We ran r2SCAN+rVV10 on Y2BiAs in R-3m and found that its minimum yttrium–arsenic bond distance d_min is 2.93 Å and its minimum yttrium–bismuth bond distance d_min is 3.11 Å.

When CoNi2AgN in P4/mmm is calculated with DFT-r2SCAN, the minimum cobalt–nitrogen bond distance d_min is 1.88 Å, the minimum nickel–nitrogen bond distance d_min is 1.92 Å and the minimum nickel–silver bond distance d_min is 2.69 Å.